First-principles data

We ran r2SCAN+rVV10 on rhombohedral Bi(01-12)/C49 ZrSi2(010) and found that its interfacial work of separation is 1.77 J/m^2, its shortest interfacial contact distance is 2.81 Å and its contact potential is -0.15 eV. We ran r2SCAN+rVV10 on rhombohedral Bi2Te3(0001)/β-KBiS2(10-11) and found that its interfacial work of separation is 0.21 J/m^2, its shortest interfacial contact distance is 3.33 Å and its interface dipole is 0.28 eV. When fcc Au(111)/orthorhombic LaInO3(110) is calculated with r2SCAN+rVV10 (remark: this method failed a lab check: work of separation), the interfacial work of separation is 0.830 J/m^2. We ran r2SCAN+rVV10 on hexagonal La(0001)/tetragonal TiGa3(101) and found that its interfacial work of separation is 2.75 J/m^2, its shortest interfacial contact distance is 2.94 Å and its contact potential is -1.11 eV. We ran r2SCAN+rVV10 on P63/mmc Tl(10-10) on I4/mcm SrS2(112) (remark: this method failed a lab check: work of separation) and found that its interfacial work of separation is 0.56 J/m^2. When cubic CaSe(100)/cubic BaSnO3(100), coincidence cell 2 is calculated with r2SCAN+rVV10, the interfacial work of separation is 0.841 J/m^2, the shortest interfacial contact distance is 2.39 Å and the interface dipole is -0.441 eV. When rutile RuO2(101)/InSe(0001) [P63/mmc] is calculated with r2SCAN+rVV10 (remark: this method failed a lab check: work of separation), the interfacial work of separation is 0.362 J/m^2. When cubic CaO(100)/cubic SnTe(100) is calculated with r2SCAN+rVV10, the interfacial work of separation is 0.523 J/m^2, the shortest interfacial contact distance is 2.13 Å and the interface dipole is -1.19 eV. We ran r2SCAN+rVV10 on tetragonal ZrO2(001)/tetragonal Ba4Sb2O(001) and found that its interfacial work of separation is 0.833 J/m^2, its shortest interfacial contact distance is 2.74 Å and its interface dipole is 1.26 eV. When Fd-3m Si(100) on I-4 Cu2ZnGeTe4(001) is calculated with r2SCAN+rVV10, the interfacial work of separation is 1.57 J/m^2 and the shortest interfacial contact distance is 2.27 Å. When V(110) on a Ti-terminated Ti2SnC(0001) substrate is calculated with r2SCAN+rVV10, the interfacial work of separation is 4.50 J/m^2, the work of adhesion (lesser of the work of separation and twice the metal surface energy) is 4.50 J/m^2, the Young's contact angle is 57.5 degrees and the interlayer distance at the interface is 2.41 Å. When P3121 BaZnO2(0001) on Fd-3m MgAl2O4(111) is calculated with r2SCAN+rVV10, the interfacial work of separation is 3.14 J/m^2, the shortest interfacial contact distance is 1.74 Å and the interface dipole is 1.57 eV.